Calculations on ScO(NO$_3$) (Cmme) with rev-vdW-DF2 yield a unit cell volume (Z = 4) of 318.7 Å³.

Calculations on ZrV$_4$N$_5$ (Immm) with r2SCAN meta-GGA yield a conventional cell volume of 188.9 Å³ and a number of atoms in the cell of 20.

Calculations on ScGaO$_3$ (Pnma) with r2SCAN meta-GGA yield a conventional cell volume (20 atoms) of 200.2 Å³ and a volume per atom of 10.01 Å³.

With AM05, we obtain for CsLi$_2$Br$_3$ (P$\bar{4}$m2) a unit cell volume (Z = 1) of 185.5 Å³.

With DFT (PBE), we obtain for CuPt-ordered Ga2PAs (R3m) a unit cell volume (hexagonal axes) of 270.6 Å³ and a number of atoms in the cell of 12.

With DFT (PBEsol), we obtain for cubic perovskite YAlO3 (Pm-3m) a unit cell volume of 49.53 Å³ and a number of formula units Z of 1.

Calculations on tantalum pentoxide (Ta$_2$O$_5$) (C2/m) with HSE06 hybrid DFT yield a unit cell volume (14 atoms) of 252.6 Å³ and a volume per atom of 18.05 Å³.

Calculations on WOs (Pnma) with r2SCAN meta-GGA yield a unit cell volume of 120.6 Å³ and a number of atoms in the cell of 8.